Hf$_{2}$Sn (space group P6$_{3}$/mmc) by DFT-r2SCAN => volume 21.3 Å³/atom
RbLu(SeO$_{4}$)$_{2}$ (space group P$\bar{3}$) by DFT-r2SCAN => electron density of states mass 0.59 m_e, effective density of conduction states at 300 K 1.1e+19 per cm³, distance to the next conduction band 1.23 eV, hole mass 7.4 m_e, hole density of states mass 10 m_e, effective density of valence states at 300 K 8.1e+20 per cm³
Be2SnGePAs3 (space group P1), at 1 GPa by DFT-PBEsol => volume 20.0 Å³/atom
CsPTeSe$_{3}$ (space group C2/m) by r²SCAN+rVV10 => field gradient Vzz (Te) -111 ×10²¹ V/m², field gradient's asymmetry (Te) 0.24